First-principles data

MgCdSi2As4 [I-4]; r2SCAN + spin-orbit coupling; 900 K intrinsic carrier concentration 4.4e+15 cm⁻³
B2 TiOs [Pm-3m]; HSE06 + spin-orbit coupling; 300 K intrinsic carrier concentration 1.2e+21 cm⁻³; 600 K intrinsic carrier concentration 1.3e+21 cm⁻³; 900 K intrinsic carrier concentration 1.3e+21 cm⁻³
delafossite silver indium oxide [R-3m]; HSE06 + spin-orbit coupling; 900 K intrinsic carrier concentration 7.3e+15 cm⁻³
MgB2C2 [Cmce]; r2SCAN + spin-orbit coupling (remark: The undoped crystal's own electrons and holes change the coefficient by 10 μV/K or more up to 10¹⁸ per cm³ at 900 K, and the second set's often at heavier doping and lower temperature too. Those values hang on the gap, and on giving electrons and holes the same relaxation time. r2SCAN usually makes a gap too narrow. HSE06 gives these bands a gap of 1.85 eV); 600 K intrinsic carrier concentration 6e+14 cm⁻³; 900 K intrinsic carrier concentration 8.8e+16 cm⁻³
tetradymite (Bi2Te2S); r2SCAN + spin-orbit coupling (remark: The undoped crystal's own electrons and holes change the coefficient by 10 μV/K or more up to 10¹⁸ per cm³ at 300 K, up to 10¹⁹ at 600 K and up to 10²⁰ at 900 K, and the second set's often at heavier doping and lower temperature too. Those values, of which some even have their sign reversed, hang on the gap, and on giving electrons and holes the same relaxation time. r2SCAN usually makes a gap too narrow. HSE06 gives these bands a gap of 0.18 eV); 300 K intrinsic carrier concentration 1.7e+17 cm⁻³; 600 K intrinsic carrier concentration 3.5e+18 cm⁻³; 900 K intrinsic carrier concentration 1.4e+19 cm⁻³
PtSi3As2 [P1]; r2SCAN + spin-orbit coupling (remark: The undoped crystal's own electrons and holes change the coefficient by 10 μV/K or more up to 10¹⁸ per cm³ at 600 K and up to 10¹⁹ at 900 K, and the second set's often at heavier doping and lower temperature too. Those values, of which some even have their sign reversed, hang on the gap, and on giving electrons and holes the same relaxation time. r2SCAN usually makes a gap too narrow. HSE06 gives these bands a gap of 0.76 eV); 300 K intrinsic carrier concentration 5.2e+14 cm⁻³; 600 K intrinsic carrier concentration 3e+17 cm⁻³; 900 K intrinsic carrier concentration 3.8e+18 cm⁻³
CaAg4F6 [P1]; r2SCAN + spin-orbit coupling (remark: The undoped crystal's own electrons and holes change the coefficient by 10 μV/K or more up to 10¹⁸ per cm³ at 600 K and up to 10¹⁹ at 900 K, and the second set's often at heavier doping and lower temperature too. Those values, of which some even have their sign reversed, hang on the gap, and on giving electrons and holes the same relaxation time. r2SCAN usually makes a gap too narrow. HSE06 gives these bands a gap of 2.35 eV; The holes are so heavy that they may hop rather than move in bands, which the calculation assumes); 600 K intrinsic carrier concentration 1.4e+16 cm⁻³; 900 K intrinsic carrier concentration 7.2e+17 cm⁻³
Ba2Ca2Bi2Se [I4/mmm]; r2SCAN + spin-orbit coupling (remark: The undoped crystal's own electrons and holes change the coefficient by 10 μV/K or more up to 10¹⁸ per cm³ at 600 K and up to 10¹⁹ at 900 K, and the second set's often at heavier doping and lower temperature too. Those values hang on the gap, and on giving electrons and holes the same relaxation time. r2SCAN usually makes a gap too narrow. HSE06 gives these bands a gap of 0.45 eV); 300 K intrinsic carrier concentration 9.7e+15 cm⁻³; 600 K intrinsic carrier concentration 8.8e+17 cm⁻³; 900 K intrinsic carrier concentration 5.6e+18 cm⁻³
MgHg3Te4 [I-42m]; HSE06 + spin-orbit coupling; 300 K intrinsic carrier concentration 7.1e+13 cm⁻³; 600 K intrinsic carrier concentration 4.1e+16 cm⁻³; 900 K intrinsic carrier concentration 4.6e+17 cm⁻³
In4Se3S [P63mc]; HSE06 + spin-orbit coupling; 900 K intrinsic carrier concentration 8.7e+15 cm⁻³
Ba2ZrTiN4 [P4mm]; HSE06 + spin-orbit coupling; 900 K intrinsic carrier concentration 1.2e+15 cm⁻³
Ba3Co(CN)3 [P63/m]; r2SCAN + spin-orbit coupling (remark: The undoped crystal's own electrons and holes change the coefficient by 10 μV/K or more up to 10¹⁸ per cm³ at 600 K and up to 10¹⁹ at 900 K, and the second set's often at heavier doping and lower temperature too. Those values hang on the gap, and on giving electrons and holes the same relaxation time. r2SCAN usually makes a gap too narrow. HSE06 gives these bands a gap of 1.18 eV); 600 K intrinsic carrier concentration 1.1e+17 cm⁻³; 900 K intrinsic carrier concentration 2.6e+18 cm⁻³
AgScS2 [P-3m1]; HSE06 + spin-orbit coupling; 900 K intrinsic carrier concentration 9.5e+14 cm⁻³